Calculated properties

[r²SCAN+rVV10 with HSE06 band edges] C2/m As2Te3(100) on Cmce FeSi2(010): valence band offset (As₂Te₃ relative to FeSi₂) = -0.11 eV, conduction band offset (As₂Te₃ relative to FeSi₂) = -1.07 eV
[r²SCAN+rVV10 with dielectric-dependent hybrid r²SCAN band edges] tetragonal InGaAs₂(001) [zincblende (100)]/tetragonal MgGeP₂(001) interface (remark: not checked against measurements): valence band offset (InGaAs₂ relative to MgGeP₂) = 0.80 eV, conduction band offset (InGaAs₂ relative to MgGeP₂) = -0.87 eV
[r²SCAN+rVV10 with HSE06 band edges] P63/mmc CaIn2P2(10-12) on I4/mmm Sr2TiO4(001): valence band offset (CaIn₂P₂ relative to Sr₂TiO₄) = 3.54 eV, conduction band offset (CaIn₂P₂ relative to Sr₂TiO₄) = 1.14 eV
[r²SCAN+rVV10 with HSE06 band edges] orthorhombic RuSb₂(110)/tetragonal TeO₂(101) interface: valence band offset (RuSb₂ relative to TeO₂) = 2.05 eV, conduction band offset (RuSb₂ relative to TeO₂) = -1.55 eV
[r²SCAN+rVV10 with HSE06 band edges] trigonal Mg₄Ta₂O₉(0001)/hexagonal Al₅C₃N(0001) interface: valence band offset (Mg₄Ta₂O₉ relative to Al₅C₃N) = -2.57 eV, conduction band offset (Mg₄Ta₂O₉ relative to Al₅C₃N) = 1.01 eV
[r²SCAN+rVV10 with HSE06 band edges] P2/c InTaO4(110) on Pbcn MgTe2O5(001): valence band offset (InTaO₄ relative to MgTe₂O₅) = -2.31 eV, conduction band offset (InTaO₄ relative to MgTe₂O₅) = -0.22 eV
[r²SCAN+rVV10 with HSE06 band edges] hexagonal LiNbO₂(0001)/HfO₂(210) (Pca2₁) interface: valence band offset (LiNbO₂ relative to HfO₂) = 3.78 eV, conduction band offset (LiNbO₂ relative to HfO₂) = 0.0958 eV
[r²SCAN+rVV10 with HSE06 band edges] tetragonal AlInP₂(001) [zincblende (100)]/tetragonal ZnSnP₂(100) interface, fit 3 (remark: not checked against measurements): valence band offset (AlInP₂ relative to ZnSnP₂) = -0.35 eV, conduction band offset (AlInP₂ relative to ZnSnP₂) = 0.12 eV
[r²SCAN+rVV10 with HSE06 band edges] cubic HfO₂(110)/tetragonal GeO₂(110) interface: valence band offset (HfO₂ relative to GeO₂) = 0.76 eV, conduction band offset (HfO₂ relative to GeO₂) = 2.44 eV
[r²SCAN+rVV10 with HSE06 band edges] Ibam SiSe2(010) on Pnma MoO3(100): valence band offset (SiSe₂ relative to MoO₃) = 2.56 eV, conduction band offset (SiSe₂ relative to MoO₃) = 2.02 eV
[r²SCAN+rVV10 with dielectric-dependent hybrid r²SCAN band edges] F-43m AgI(110) on P-4m2 InGaSb2(100) [zincblende (110)], fit 3 (remark: this method missed its lab check): valence band offset (AgI relative to InGaSb₂) = -1.43 eV, conduction band offset (AgI relative to InGaSb₂) = 1.48 eV
[r²SCAN+rVV10 with HSE06 band edges] cubic ZnCr₂O₄(110)/rhombohedral Ba₂BiSbO₆(11-20) interface: valence band offset (ZnCr₂O₄ relative to Ba₂BiSbO₆) = -0.223 eV, conduction band offset (ZnCr₂O₄ relative to Ba₂BiSbO₆) = 1.33 eV
[r²SCAN+rVV10 with HSE06 band edges] rhombohedral RbLuSe₂(10-14)/monoclinic La₂SiO₅(100) interface: valence band offset (RbLuSe₂ relative to La₂SiO₅) = 2.08 eV, conduction band offset (RbLuSe₂ relative to La₂SiO₅) = -1.50 eV
[r²SCAN+rVV10 with HSE06 band edges] Pnma LaScO3(100) on I-42d CuInS2(110): valence band offset (LaScO₃ relative to CuInS₂) = -1.89 eV, conduction band offset (LaScO₃ relative to CuInS₂) = 2.76 eV
[r²SCAN+rVV10 with HSE06 band edges] cubic CaTe(100)/cubic BaTe(100) interface: valence band offset (CaTe relative to BaTe) = 0.161 eV, conduction band offset (CaTe relative to BaTe) = 0.141 eV
[r²SCAN+rVV10 with HSE06 band edges] hexagonal GaN(0001)A/rhombohedral CdCl₂(0001) interface: valence band offset (GaN relative to CdCl₂) = 0.41 eV, conduction band offset (GaN relative to CdCl₂) = -1.25 eV